Simulation summary

When Hf$_4$C$_3$Sb$_2$ (space group P$\bar{3}$m1, no. 164) is calculated with r2SCAN+rVV10, the unit-cell volume (Z = 1) is 154.5 Å³.
We ran DFT-LDA on Ba$_4$SSe$_3$ (space group P4/mmm, no. 123) and found that its unit-cell volume is 266.6 Å³, its number of formula units Z is 1 and its volume per atom is 33.33 Å³.